DFT results

Task: estimate the r2SCAN+U result for the (21-34) surface of CaVO2 [R-3m] (ending in CaVO2 over CaVO2, from the bulk band edges).
Answer: surface ionization energy 2.50 eV

Q: What does r2SCAN give for BeRh3Ce2 [R-3m, no. 166]?
A: The colour CIELAB (L*) is 81, the colour CIELAB (a*) is 0.00, the colour CIELAB (b*) is 1 and the colour CIELAB (C*) is 1.